| crystal | symmetry | functional | mean on site force constant (Sr) [N/m] | mean on site force constant (La) [N/m] | mean on site force constant (Hf) [N/m] | mean on site force constant (O) [N/m] |
|---|---|---|---|---|---|---|
| rhombohedral SrLa2HfO6 | R3 | r²SCAN | 150 | 188 | 356 | 145 |